First-principles data

Formula, Space group, System, Functional, Remark, Result
tetragonal Be2SnSiP4, I-4, -, r²SCAN shifted to the HSE06 gap, -, calculated onset–gap separation (E_onset − E_gap) 0.65 eV; direct absorption edge (α = 10 μm⁻¹) 3.33 eV; coefficient of direct absorption for 589 nm light 0.51 per μm; limiting efficiency of a 0.5-micrometre-thick solar cell based on the direct absorption spectrum 12.7 %
monoclinic CsAgCrCl6, C2, -, r²SCAN+U+rVV10, -, heat of formation -1.29 eV/atom
tetragonal Ti5IrPt4, P4/mmm, 193Ir Mössbauer spectrum, r²SCAN, -, isomer shift (IS) at the Ir site relative to Ir metal 1.47 mm/s
MoB(001) [I41/amd] covered by Mo5Si3(100) [I4/mcm], -, -, r²SCAN+rVV10, -, W_sep 4.38 J/m²; shortest nearest-neighbour distance across the interface 1.98 Å; work function of Mo5Si3 minus that of MoB -0.07 eV
triclinic V3O5, P-1, "neutral Vac(O) center, Wyckoff position 2i (0.27, 0.83, 0.55), O-rich limit", r²SCAN+U, -, ΔM_tot 2 Bohr magnetons
SrBi3O4I3, I4mm, -, r²SCAN+rVV10, -, ΔE_hull 49 meV atom⁻¹; crystal binding energy relative to isolated atoms 3.79 eV/atom; calculated density 7.47 g/cm³; formation energy E_f calculated with spin–orbit coupling (SOC) -1.367 eV/atom
monoclinic Ga2TeS2, Cc, "Te(Ga) center, crystallographic site 4a located at 0, 0.07, 0", DD-RSH-CAM, -, (2+/3+) CTL above the VBM 0.25 eV; (2+/3+) CTL below the CBM 2.65 eV; (1+/2+) CTL above the VBM 0.31 eV; (1+/2+) CTL below the CBM 2.59 eV; (0/1+) CTL above the VBM 1.42 eV; donor ionization energy (0/1+) 1.49 eV
Ag3In contact to Ge(110), -, -, r²SCAN with HSE06 band edges, this method failed its lab check, Schottky barrier height for electrons 0.72 eV; Schottky barrier height for holes -0.06 eV
rhombohedral BaHf(BO3)2(01-12) slab, R-3, -, r²SCAN, -, surface energy σ 0.81 J/m²
triclinic Hf14ZrNbO32(101) slab, P1, -, r²SCAN, -, surface energy σ 1.53 J/m²
orthorhombic Zr2Co2Sn, Cmmm, -, r²SCAN, -, calculated band gap 0.00 eV
Y2CoMnO6, P21/c, "neutral Co vacancy, Co-rich", r²SCAN+U, -, ΔM_tot -1 Bohr magnetons
rhombohedral MnCr2SnO6, R3, -, rigid-ion Morse (force field), -, lowest optical-branch frequency at the BZ center (negative for an imaginary mode) 178.5 cm⁻¹
hexagonal PbS, P63/mmc, -, r²SCAN+rVV10, -, Pb 6s electron count per atom (filled states) 1.9; VBM-referenced center of mass of the occupied Pb 6s partial DOS -7.35 eV; Pb 6p electron count per atom (filled states) 1.5; S 3p electron count per atom (filled states) 4.7; VBM-referenced center of mass of the occupied S 3p partial DOS -2.56 eV
ZnGaSn2, R3m, -, r²SCAN, -, reflectance dip wavelength 520 nm; reflectance R(λ_dip) 67 %
orthorhombic KCaF3, Pnma, Nd(Ca) center, r²SCAN with HSE06 band edges, -, "zero-phonon line energy E_ZPL for capture of a hole by the defect with charge 0 8.05 eV; relaxation energy E_rel (hole capture, initial charge 0) 2.00 eV; average phonon energy ⟨ħω⟩ for hole trapping at a defect of charge 0 30 meV; HR factor S, lower limit (h⁺ capture, charge state 0) 67.2; ΔE_b (classical, nonradiative hole capture, q = 0) 4.58 eV; PL peak position for radiative hole capture by the 0 charge state 6.05 eV"